Calculated properties

triclinic Rb₄Nb₂Si₈O₂₃ in P1̄
functional: r2SCAN
ε(0): 8.5

YScSbAsO8 in I-4m2
functional: PBEsol
ε(0): 20.0